DFT results

CsBaP in P4/nmm was studied in r²SCAN (remark: doubtful), where its mh* (harmonic average over directions) equals 1.140 m0.
Within OFR2, CaLiBi in P4/nmm is found to have a formation enthalpy of -0.87 eV per atom.
Na(N2H4)2(BH4) in Cc was studied in r²SCAN, where its elastic modulus c46 equals -1.4 GPa.
Within r²SCAN, Na2SeO4 in Fddd is found to have a zz component of the O electric-field-gradient tensor in its principal axis system of 16.9 ×10²¹ V/m², an oxygen electric field gradient (EFG) asymmetry parameter of 0.11, an absolute value of eQV_zz/h at the oxygen nucleus of 10.5 MHz and a frequency of the uppermost O NQR line of 3.14 MHz.
C18H13BrN2O in P-1 was studied in r2SCAN+rVV10, where its hull distance equals 259 meV/atom, its cohesive energy equals 5.25 eV per atom and its ρ equals 1.66 g/cm^3.
orthorhombic MgTe2O5(110)/hexagonal MoSe2(0001) was studied in r2SCAN+rVV10, where its ideal work of separation equals 0.28 J/m2, its minimum interfacial distance equals 3.13 Å and its interface dipole potential equals 0.26 eV.
Within PBEsol+DMFT, YMn3Ni2 in P6/mmm (remark: not the ground state) is found to have a largest persistent d-electron local moment in the paramagnet of 1.903 μ_B, a maximum equal-time d-shell moment of 2.652 μ_B and a mass enhancement factor of 3.530.
Ag8AlSn2 in P-1 was studied in r²SCAN, where its bulk modulus B equals 90 GPa.